First-principles data

Q: What does PBE+D3(BJ) give for monteponite (cadmium oxide) ((111)-plane biaxial strain: +1.5%, cell clamped out of plane)?
A: The lowest optical phonon at the zone centre (negative if imaginary) is 222.1 cm⁻¹.

Q: What does LDA give for Hg<sub>2</sub>SeTe (space group P3m1, No. 156)?
A: The lowest optical phonon at the zone centre (negative if imaginary) is 17.77 cm⁻¹.

Q: What does PET-OMAD-S (machine-learned potential) give for CsCl-type ruthenium monosilicide (uniaxial ε_[110] = +1.5%, ε<sub>⊥</sub> = 0)?
A: The lowest optical phonon at the zone centre (negative if imaginary) is 210.1 cm⁻¹.

Task: estimate the WC result for LiCdP (space group F-43m, No. 216) (in the unit cell of LiZnP).
Answer: lowest optical phonon at the zone centre (negative if imaginary) 282.6 cm⁻¹